{"formula": "vertical MoTeSe/W0.75Mo0.25S2 heterostructure of monolayers", "xc": "r2SCAN+rVV10 with HSE06 band edges", "conduction band lineup (MoTeSe measured from W0.75Mo0.25S2) [eV]": -0.249}
{"formula": "monoclinic Ta2PdSe6", "sg": "C2/m, No. 12", "xc": "r2SCAN with spin–orbit coupling", "remark": "The undoped crystal's own electrons and holes change the coefficient by 10 μV/K or more up to 10²⁰ per cm³ at 300 K, up to 10²⁰ at 600 K and up to 10²¹ at 900 K, and the second set's often at heavier doping and lower temperature too. Those values, of which some even have their sign reversed, hang on the overlap, and on giving electrons and holes the same relaxation time. r2SCAN can close a real gap", "thermopower of the undoped material at 300 K assuming DOS-proportional scattering [μV/K]": 15, "thermopower of the undoped material at 600 K assuming DOS-proportional scattering [μV/K]": 34, "thermopower of the undoped material at 900 K assuming DOS-proportional scattering [μV/K]": 36}
{"formula": "V4Cr", "sg": "I4/m", "xc": "PBEsol", "minimum optical phonon frequency ω_min at the Γ point (imaginary modes negative) [1/cm]": 206.8}
{"formula": "BaMnCm2S5", "sg": "I4/mcm", "xc": "r2SCAN", "bandgap calculated with spin–orbit coupling (SOC) [eV]": 1.57}
{"formula": "triclinic Li2ZnSiSeSTe2", "sg": "P1, No. 1", "xc": "PBEsol", "S–neighbour distance averaged over the 4 closest atoms [Å]": 2.326}
{"formula": "ThBe13", "sg": "Fm-3c", "xc": "r2SCAN", "G [GPa]": 127, "Young's modulus [GPa]": 282, "Poisson's ratio σ": 0.11, "ρ_calc [g/cm3]": 4.18, "bulk modulus [GPa]": 119, "A^U": 0.00, "lab value": "density 4.1 g/cm³ (given as specific gravity)"}
{"formula": "RhPd2Al2", "sg": "Cmmm", "xc": "r2SCAN", "(ρλ)_max (worst transport axis) [×10⁻¹⁶ Ω m²]": 22.2}
{"formula": "rhombohedral Co3Sb4O6F6(10-11) surface", "sg": "R3, No. 146", "case": "Sb termination above O (out of OF) and OF, from the bulk band edges", "xc": "r2SCAN+U", "VBM depth below vacuum [eV]": 5.73}
{"formula": "rhombohedral MgAg12Zn6", "sg": "R-3, No. 148", "xc": "r2SCAN", "(ρλ)_max (worst transport axis) [×10⁻¹⁶ Ω m²]": 11.6}
{"formula": "tetragonal CaFe2Si2", "sg": "I4/mmm, No. 139", "case": "+1% uniaxial strain along [100]", "xc": "HSE12", "remark": "doubtful", "strain energy per atom [meV atom⁻¹]": 0.675, "uniaxial stress σ (positive in tension) [GPa]": 1.325}
{"formula": "BaThBr6", "sg": "Pmma", "xc": "r2SCAN+rVV10 with HSE06 band edges", "remark": "only lower bounds", "n-type doping limit below the CBM [eV]": 0.24}
{"formula": "Eu(IO3)2", "sg": "C2/c", "xc": "r2SCAN", "V/N [Å³ per atom]": 16.5}